Computed values

Crystal, Space group, System, Theory, Result
IKO₂, No. 15, -, MACE-MPA-0 (machine-learned potential), lowest zone-center optical phonon frequency (negative if imaginary) 16.73 cm⁻¹
NiPt2Au9, C2/m, -1.5% biaxial strain in the (001) plane, PBEsol, lowest zone-center optical phonon frequency (negative if imaginary) 34.24 cm⁻¹
hafnium copper germanide HfCuGe, No. 186, on the lattice of HfCuSn, PBEsol, lowest zone-center optical phonon frequency (negative if imaginary) 79.23 cm⁻¹
molybdenum vanadium selenide MoVSe₄, No. 187, on the lattice of MoVS4, r2SCAN+rVV10, lowest zone-center optical phonon frequency (negative if imaginary) 41.58 cm⁻¹
CaSnP2O8, C2/m, -, PBEsol, lowest zone-center optical phonon frequency (negative if imaginary) 28.85 cm⁻¹; mean electronic dielectric constant ε∞ 3.051; zero-frequency electronic refractive index (directional average) 1.747
Ag₂GeSiSr, No. 107, -, PBEsol, lowest zone-center optical phonon frequency (negative if imaginary) 75.58 cm⁻¹; ρph(300 K) in the ab plane 14.05 μΩ-cm; 300 K lattice-scattering resistivity along c 8.773 μΩ-cm; electron-phonon coupling strength λ 0.316; electronic mean free path ℓ at room temperature 13.17 nm
Sc2AsTe, P63/mmc, -3% biaxial strain in the (0001) plane, r²SCAN, lowest zone-center optical phonon frequency (negative if imaginary) 83.23 cm⁻¹
tantalum niobium nitride TaNb₅N₆, No. 187, -, MACE-MPA-0 (machine-learned potential), lowest zone-center optical phonon frequency (negative if imaginary) 79.90 cm⁻¹
lead iron iodide PbFe₂I₆, No. 12, on the lattice of PbMn2I6, rVV10, lowest zone-center optical phonon frequency (negative if imaginary) 24.58 cm⁻¹
intermetallic Ni₃Pb, No. 221, on the lattice of Pt3Pb, HISS, lowest zone-center optical phonon frequency (negative if imaginary) 44.95 cm⁻¹
intermetallic MgSc₂Ti, No. 123, -, r²SCAN, lowest zone-center optical phonon frequency (negative if imaginary) 151.5 cm⁻¹
intermetallic NiIn₂, No. 140, -, PBEsol, lowest zone-center optical phonon frequency (negative if imaginary) 88.53 cm⁻¹
barium zinc fluoride Ba₂ZnF₆, No. 164, -0.75% uniaxial strain along [0001], PBEsol, lowest zone-center optical phonon frequency (negative if imaginary) -69.20 cm⁻¹; mean electronic dielectric constant ε∞ 2.775; zero-frequency electronic refractive index (directional average) 1.666; extraordinary minus ordinary refractive index -0.001
Sb₄Se₃, No. 62, -, HSE06+D3(BJ), lowest zone-center optical phonon frequency (negative if imaginary) 20.60 cm⁻¹
IrPt2Cu, Pmmm, -, vdW-DF-cx, lowest zone-center optical phonon frequency (negative if imaginary) 85.60 cm⁻¹
KYSSe, R3m, -, MACE-MPA-0 (machine-learned potential), lowest zone-center optical phonon frequency (negative if imaginary) 95.27 cm⁻¹
intermetallic Ti₂MoRu, No. 123, -, HSE06, lowest zone-center optical phonon frequency (negative if imaginary) 156.7 cm⁻¹
BiCuOTe, No. 129, -0.75% uniaxial strain along [100], PET-MAD-S 1.6 (machine-learned potential), lowest zone-center optical phonon frequency (negative if imaginary) 39.80 cm⁻¹
tantalum molybdenum aluminum carbide Ta₃Mo₃Al₂C₄, No. 156, -, PET-MAD-S 1.6 (machine-learned potential), lowest zone-center optical phonon frequency (negative if imaginary) 51.13 cm⁻¹
magnesium cadmium copper sulfide Mg₂CdCuS₄, No. 160, -, PET-MAD-S 1.6 (machine-learned potential), lowest zone-center optical phonon frequency (negative if imaginary) -59.25 cm⁻¹
intermetallic Co₅AgCu, No. 107, -, EAM (force field), lowest zone-center optical phonon frequency (negative if imaginary) 73.23 cm⁻¹
InScBi, P4/nmm, -, vdW-DF2, lowest zone-center optical phonon frequency (negative if imaginary) 32.91 cm⁻¹
MoPt2-type Pt₂W, -, "-2.25% uniaxial strain along [100], other dimensions held", HSE06, lowest zone-center optical phonon frequency (negative if imaginary) 118.2 cm⁻¹
lead bismuth niobium oxide Pb₂BiNbO₆, No. 12, -, PBEsol, lowest zone-center optical phonon frequency (negative if imaginary) -68.92 cm⁻¹; mean electronic dielectric constant ε∞ 7.771; zero-frequency electronic refractive index (directional average) 2.788